Computed values

HSE06 gives the N_{O}–Si_{Ge} complex in rutile GeO₂ a pair binding energy (N_{O}× + Si_{Ge}× -> (N_{O}–Si_{Ge})×, isolated defects minus complex) of 0.07 eV and a pair binding energy (N_{O}′ + Si_{Ge}× -> (N_{O}–Si_{Ge})′, isolated defects minus complex) of -0.13 eV.
r²SCANh gives CdSb₂ (cadmium antimonide) (space group I4₁22, tetragonal) a computed lowest direct bandgap of 0.91 eV, a crystallographic density Dx of 6.17 g/cc and a signed distance to the hull of all other phases (positive above) of 14 meV atom⁻¹.
r²SCAN+U predicts that Ba₄ScPu₃O₁₂ (barium scandium plutonium oxide) (space group C2/m, monoclinic) has a volume of 16.2 Å³/atom.
r2SCAN predicts that Mn₂GaC MAX phase has a magnetic moment of 0.00 Bohr magnetons per atom.
r²SCAN with HSE06 band edges gives P on Ga's site in GaAlP2 (space group R3m) a number of unpaired electrons per defect of charge +2 of 0.00, a number of unpaired electrons per defect of charge +1 of 1, a number of unpaired electrons per defect of charge 0 of 0.00 and a number of unpaired electrons per defect of charge -1 of 1.
r2SCAN predicts that the Ca-Ag-In compound Ca₃Ag₄In (space group P4/mmm, tetragonal) has an electric field gradient Vzz at Ag of 5.26 ×10²¹ V/m², a silver electric field gradient (EFG) asymmetry parameter of 0.56, an electric field gradient Vzz at In of 5.58 ×10²¹ V/m², an indium electric field gradient (EFG) asymmetry parameter of 0.00, an abs(CQ) for In of 104 MHz and a highest nuclear quadrupole resonance frequency of indium of 17.3 MHz.
r²SCAN+rVV10 gives FrPt₂Se₃ (francium platinum selenide) (space group R3̄m, rhombohedral) an electric field gradient Vzz at Fr of -17.1 ×10²¹ V/m², a francium electric field gradient (EFG) asymmetry parameter of 0.00, an electric field gradient Vzz at Se of -11.1 ×10²¹ V/m² and a selenium electric field gradient (EFG) asymmetry parameter of 0.47.
r²SCAN+U gives CoAlTeO₆ (space group C2/c, monoclinic) a me* (DOS) of 10 m0, an effective density of states in the conduction band at 300 K of 8.2e+20 cm^-3, an energy distance to the next-lowest conduction band with the same spin orientation of 0.34 eV, an effective hole mass of 3.7 m0, a density of states effective mass of holes of 5.1 m0 and an effective density of states in the valence band at 300 K of 2.9e+20 cm^-3.
r2SCAN gives TiNiSi (titanium nickel silicide) (space group F4̄3m, cubic) (temperature: 300) a c-axis lattice thermal conductivity at 300 K from the Boltzmann transport equation with r2SCAN of 38.04 W/(m K) and a r2SCAN isotope effect P = (κ_pure − κ_nat)/κ_nat on the lattice thermal conductivity at 300 K of 17.8 %.
r2SCAN predicts that SrIr₂Sb₂ (strontium iridium antimonide) (space group P4/nmm, tetragonal) has a magnetic moment of 0.05 Bohr magnetons per atom.
r²SCAN with HSE06 band edges gives a V_{Ca} center in Ca₃(BO₃)₂ (space group R3̄c, rhombohedral) (defect formation energy minimized over growth conditions) (remark: further charges may be stable) a ΔHf (EF = E_VBM + Eg/2) of -0.15 eV.
HSE06 predicts that C₂H₃CuN₄ (space group P2₁/c, monoclinic) has a computed band gap of 3.84 eV.
r2SCAN gives Na₃Ag₃P₂ (sodium silver phosphide) (space group R3̄m, rhombohedral) a mh (∥ ab) of 0.43 m0 and a c-axis hole effective mass of 1.5 m0.
r²SCAN+rVV10 predicts that La₆SiSb₂S₃ (space group C2/m, monoclinic) has an elastic stiffness C46 of -10.6 GPa.
r2SCAN gives Ca3YAl8 (space group P3m1) an Y 4d orbital occupancy per atom of 2.3, a centroid of the occupied Y 4d PDOS (EF = 0) of -1.86 eV, an Al 3p orbital occupancy per atom of 2.5 and a centroid of the occupied Al 3p PDOS (EF = 0) of -2.91 eV.
r2SCAN predicts that the Ba-Rh-In compound BaRhIn (space group C2/m, monoclinic) has a plasma frequency of 3.03 eV, a root mean square (RMS) electron velocity on the Fermi surface of 4.13 ×10⁵ m/s, a ρ0λ product of 25.3 ×10⁻¹⁶ Ω m², a lowest plasma frequency ωp of 2.00 eV, a maximum plasma energy ħω_p of 3.74 eV and a ρλ along the most favorable axis of 16.3 ×10⁻¹⁶ Ω m².